- AgCdRbSe$_{2}$ (space group I$\bar{4}$m2): DFT-r2SCAN unit cell volume (Z = 2) 277.0 Å³
- FeH$_{5}$Sr$_{2}$ (space group I4/mmm): DFT-r2SCAN unit cell volume (Z = 4) 403.2 Å³